Compound  Symmetry  Theory  Result
yttrium scandium silver carbide YSc₂AgC  P4/mmm, #123  DFT-r2SCAN  ρ × λ (worst axis) 41.6 ×10⁻¹⁶ Ω m²
Ti-V-W compound TiV₆W₅  Immm, #71  DFT-r2SCAN  ρ × λ (worst axis) 8.23 ×10⁻¹⁶ Ω m²; spin polarization of the current 2 %
Sc6AuZn3  P21/m  DFT-r2SCAN  ρ × λ (worst axis) 43.2 ×10⁻¹⁶ Ω m²
magnesium platinum zinc germanide MgPt₄Zn₂Ge  P4/mmm, #123  DFT-r2SCAN  ρ × λ (worst axis) 15.3 ×10⁻¹⁶ Ω m²
CrFe2Rh2  C2/c  DFT-r2SCAN  ρ × λ (worst axis) 19.0 ×10⁻¹⁶ Ω m²; spin polarization of the current 47 %
ordered Ta₂.₅Nb₂.₅Si₃  Cm, #8  DFT-r2SCAN  ρ × λ (worst axis) 28.2 ×10⁻¹⁶ Ω m²
La-Ni-Ga compound La₃NiGa₂  Pnma, #62  DFT-r2SCAN  ρ × λ (worst axis) 64.4 ×10⁻¹⁶ Ω m²
Sr-Ag-Bi compound Sr₄Ag₃Bi₈  P-4m2, #115  r2SCAN+rVV10  ρ × λ (worst axis) 48.7 ×10⁻¹⁶ Ω m²
C₂GaHf₄P  P-6m2, #187  DFT-r2SCAN  ρ × λ (worst axis) 112 ×10⁻¹⁶ Ω m²
La-Y-Mg compound La₂Y₃Mg₂  Cmmm, #65  DFT-r2SCAN  ρ × λ (worst axis) 183 ×10⁻¹⁶ Ω m²
Cu3V4S8  Cm  DFT-r2SCAN  ρ × λ (worst axis) 281 ×10⁻¹⁶ Ω m²; spin polarization of the current 100 %
CFe₂GeSc  Cmcm, #63  DFT-r2SCAN  ρ × λ (worst axis) 36.7 ×10⁻¹⁶ Ω m²
Ni3Pt  Pmmn  DFT-r2SCAN  ρ × λ (worst axis) 13.0 ×10⁻¹⁶ Ω m²; spin polarization of the current 50 %
strontium iron gold phosphide SrFeAuP  P4/nmm, #129  DFT-r2SCAN  ρ × λ (worst axis) 100 ×10⁻¹⁶ Ω m²
Y-Ni-Zn compound Y₂NiZn₅  Cmcm, #63  DFT-r2SCAN  ρ × λ (worst axis) 33.4 ×10⁻¹⁶ Ω m²
Pr2Zn17  R-3m  DFT-r2SCAN  ρ × λ (worst axis) 22.0 ×10⁻¹⁶ Ω m²
Ba-In-Sn compound Ba₃In₇Sn₄  C2/m, #12  DFT-r2SCAN  ρ × λ (worst axis) 36.5 ×10⁻¹⁶ Ω m²
As₄HfNi₃PdZr₂  Pm, #6  DFT-r2SCAN  ρ × λ (worst axis) 204 ×10⁻¹⁶ Ω m²
NiRh2Al3  P4/mmm  DFT-r2SCAN  ρ × λ (worst axis) 13.2 ×10⁻¹⁶ Ω m²
Ca-Rh-Zn compound Ca₂RhZn₃  R-3m, #166  DFT-r2SCAN  ρ × λ (worst axis) 19.2 ×10⁻¹⁶ Ω m²
Nb-Rh-Ir-In compound NbRhIrIn  I-4m2, #119  DFT-r2SCAN  ρ × λ (worst axis) 47.8 ×10⁻¹⁶ Ω m²
La-Fe-Ir compound La₂FeIr₂  Immm, #71  DFT-r2SCAN  ρ × λ (worst axis) 23.1 ×10⁻¹⁶ Ω m²
Sc-W-Mo compound ScW₄Mo₅  P4/mmm, #123  DFT-r2SCAN  ρ × λ (worst axis) 40.5 ×10⁻¹⁶ Ω m²
Zr-Ta-Al compound Zr₂TaAl  P4/mmm, #123  DFT-r2SCAN  ρ × λ (worst axis) 24.3 ×10⁻¹⁶ Ω m²